r2SCAN with HSE06 band edges gives Y_Ca in calcium cyanamide (CaCN2) in R-3m (at the allowed chemical potentials that minimize its formation energy) (remark: further charges may be stable) a formation energy with the Fermi level at midgap of 0.32 eV.